Computed values

crystal, space group, functional, result
Sc6Pd2Si, P-62m, DFT-r2SCAN, states at the Fermi level per eV per atom of its element (Sc 3d) 0.54; states at the Fermi level per eV per atom of its element (Pd 4d) 0.076; states at the Fermi level per eV per atom of its element (Si 3p) 0.13
cubic intermetallic NiIrCuGa, "F-43m, No. 216", DFT-r2SCAN, states at the Fermi level per eV per atom of its element (Ni 3d) 0.66; states at the Fermi level per eV per atom of its element (Ir 5d) 0.61; states at the Fermi level per eV per atom of its element (Cu 3d) 0.17; states at the Fermi level per eV per atom of its element (Ga 4s) 0.019; states at the Fermi level per eV per atom of its element (Ga 4p) 0.10
tetragonal intermetallic Zr₄Pt, "I4/mmm, No. 139", DFT-r2SCAN, states at the Fermi level per eV per atom of its element (Zr 4d) 0.98; states at the Fermi level per eV per atom of its element (Pt 5d) 0.19
CaCu4Ag8, I4/mmm, DFT-r2SCAN, states at the Fermi level per eV per atom of its element (Ca 3d) 0.32; states at the Fermi level per eV per atom of its element (Cu 3d) 0.094; states at the Fermi level per eV per atom of its element (Ag 4d) 0.038
monoclinic zirconium tungsten aluminum carbide Zr₂W₄Al₃C₃, "C2/c, No. 15", DFT-r2SCAN, states at the Fermi level per eV per atom of its element (Zr 4d) 0.56; states at the Fermi level per eV per atom of its element (W 5d) 0.75; states at the Fermi level per eV per atom of its element (Al 3p) 0.12; states at the Fermi level per eV per atom of its element (C 2p) 0.12
hexagonal platinum telluride PtTe₂, "P6₃mc, No. 186", r2SCAN+rVV10, states at the Fermi level per eV per atom of its element (Pt 5d) 0.23; states at the Fermi level per eV per atom of its element (Te 5s) 0.019; states at the Fermi level per eV per atom of its element (Te 5p) 0.29
orthorhombic intermetallic AgBi₃, "Imm2, No. 44", r2SCAN+rVV10, states at the Fermi level per eV per atom of its element (Ag 4d) 0.054; states at the Fermi level per eV per atom of its element (Bi 6s) 0.031; states at the Fermi level per eV per atom of its element (Bi 6p) 0.48
Mg2Rh3Bi, P-3m1, DFT-r2SCAN, states at the Fermi level per eV per atom of its element (Rh 4d) 0.53; states at the Fermi level per eV per atom of its element (Bi 6s) 0.068; states at the Fermi level per eV per atom of its element (Bi 6p) 0.39
monoclinic yttrium niobium oxide YNb₂O₆, "C2/m, No. 12", DFT-r2SCAN, states at the Fermi level per eV per atom of its element (Y 4d) 0.026; states at the Fermi level per eV per atom of its element (Nb 4d) 0.58; states at the Fermi level per eV per atom of its element (O 2p) 0.039
tetragonal intermetallic Ca₂NiCu₄Ga₃, "P-4m2, No. 115", DFT-r2SCAN, states at the Fermi level per eV per atom of its element (Ca 3d) 0.35; states at the Fermi level per eV per atom of its element (Ni 3d) 0.77; states at the Fermi level per eV per atom of its element (Cu 3d) 0.12; states at the Fermi level per eV per atom of its element (Ga 4s) 0.062; states at the Fermi level per eV per atom of its element (Ga 4p) 0.65
tetragonal intermetallic Sc₄OsGa₃, "P4/mmm, No. 123", DFT-r2SCAN, states at the Fermi level per eV per atom of its element (Sc 3d) 0.46; states at the Fermi level per eV per atom of its element (Os 5d) 0.094; states at the Fermi level per eV per atom of its element (Ga 4s) 0.032; states at the Fermi level per eV per atom of its element (Ga 4p) 0.17
cubic CsPo₂O₆, "Fd-3m, No. 227", DFT-r2SCAN, states at the Fermi level per eV per atom of its element (Po 6p) 0.008; states at the Fermi level per eV per atom of its element (O 2p) 0.050
orthorhombic intermetallic Ti₂PdAu₂, "Cmcm, No. 63", DFT-r2SCAN, states at the Fermi level per eV per atom of its element (Ti 3d) 0.91; states at the Fermi level per eV per atom of its element (Pd 4d) 0.19; states at the Fermi level per eV per atom of its element (Au 5d) 0.063
orthorhombic NaGaGeTe₃, "Cmcm, No. 63", r2SCAN+rVV10, states at the Fermi level per eV per atom of its element (Ga 4s) 0.022; states at the Fermi level per eV per atom of its element (Ga 4p) 0.009; states at the Fermi level per eV per atom of its element (Ge 4s) 0.024; states at the Fermi level per eV per atom of its element (Ge 4p) 0.033; states at the Fermi level per eV per atom of its element (Te 5s) 0.00; states at the Fermi level per eV per atom of its element (Te 5p) 0.032
cubic copper titanium selenide CuTi₂Se₄, "Fd-3m, No. 227", DFT-r2SCAN, states at the Fermi level per eV per atom of its element (Cu 3d) 0.066; states at the Fermi level per eV per atom of its element (Ti 3d) 1.33; states at the Fermi level per eV per atom of its element (Se 4p) 0.094
orthorhombic titanium nickel arsenide TiNiAs₂, "Pnma, No. 62", DFT-r2SCAN, states at the Fermi level per eV per atom of its element (Ti 3d) 0.88; states at the Fermi level per eV per atom of its element (Ni 3d) 0.50; states at the Fermi level per eV per atom of its element (As 4s) 0.019; states at the Fermi level per eV per atom of its element (As 4p) 0.23
tetragonal intermetallic Zr₂ZnAl, "I4/mmm, No. 139", DFT-r2SCAN, states at the Fermi level per eV per atom of its element (Zr 4d) 1.21; states at the Fermi level per eV per atom of its element (Zn 3d) 0.015; states at the Fermi level per eV per atom of its element (Al 3p) 0.31
tetragonal intermetallic YRhIrGa₂, "I-4m2, No. 119", DFT-r2SCAN, states at the Fermi level per eV per atom of its element (Y 4d) 0.54; states at the Fermi level per eV per atom of its element (Rh 4d) 0.28; states at the Fermi level per eV per atom of its element (Ir 5d) 0.32; states at the Fermi level per eV per atom of its element (Ga 4s) 0.039; states at the Fermi level per eV per atom of its element (Ga 4p) 0.32
tetragonal intermetallic Ba₂Pd₄ZnIn₃, "P-4m2, No. 115", DFT-r2SCAN, states at the Fermi level per eV per atom of its element (Ba 5d) 0.59; states at the Fermi level per eV per atom of its element (Pd 4d) 0.21; states at the Fermi level per eV per atom of its element (Zn 3d) 0.006; states at the Fermi level per eV per atom of its element (In 5s) 0.080; states at the Fermi level per eV per atom of its element (In 5p) 0.80
tetragonal intermetallic La₂ScPt₄Zn₃, "P-4m2, No. 115", DFT-r2SCAN, states at the Fermi level per eV per atom of its element (La 5d) 0.77; states at the Fermi level per eV per atom of its element (La 4f) 0.10; states at the Fermi level per eV per atom of its element (Sc 3d) 0.77; states at the Fermi level per eV per atom of its element (Pt 5d) 0.15; states at the Fermi level per eV per atom of its element (Zn 3d) 0.009
monoclinic cerium plutonium bromide CePu₃Br₈, "C2/m, No. 12", r2SCAN+rVV10, states at the Fermi level per eV per atom of its element (Ce 5d) 0.14; states at the Fermi level per eV per atom of its element (Ce 4f) 1.81; states at the Fermi level per eV per atom of its element (Pu 6d) 0.14; states at the Fermi level per eV per atom of its element (Pu 5f) 0.094; states at the Fermi level per eV per atom of its element (Br 4p) 0.010
monoclinic Hg₃PaS₂Cl₆, "C2/m, No. 12", r2SCAN+rVV10, states at the Fermi level per eV per atom of its element (Hg 5d) 0.004; states at the Fermi level per eV per atom of its element (Pa 6d) 0.001; states at the Fermi level per eV per atom of its element (Pa 5f) 2.90; states at the Fermi level per eV per atom of its element (S 3p) 0.043; states at the Fermi level per eV per atom of its element (Cl 3p) 0.003
Ni2IrGe, P4/mmm, DFT-r2SCAN, states at the Fermi level per eV per atom of its element (Ni 3d) 0.47; states at the Fermi level per eV per atom of its element (Ir 5d) 0.51; states at the Fermi level per eV per atom of its element (Ge 4s) 0.062; states at the Fermi level per eV per atom of its element (Ge 4p) 0.067
trigonal nickel zinc antimonide NiZnSb₂, "P-3m1, No. 164", DFT-r2SCAN, states at the Fermi level per eV per atom of its element (Ni 3d) 0.48; states at the Fermi level per eV per atom of its element (Zn 3d) 0.008; states at the Fermi level per eV per atom of its element (Sb 5s) 0.055; states at the Fermi level per eV per atom of its element (Sb 5p) 0.36